Simulation summary

r2SCAN+SOC predicts that Th2N2S in P-3m1 has a Sa (undoped, 900 K) of 65 uV/K and a c-axis Seebeck coefficient αc (undoped, T = 900 K) of -998 uV/K.